Simulation summary

formula	symmetry	theory	result
Nb2CN	No. 123	rVV10	conventional cell volume 46.06 Å³; number of atoms in the cell 4
Ta4Cr2C3	No. 156	r²SCAN	volume of the conventional unit cell (9 atoms) 112.3 Å³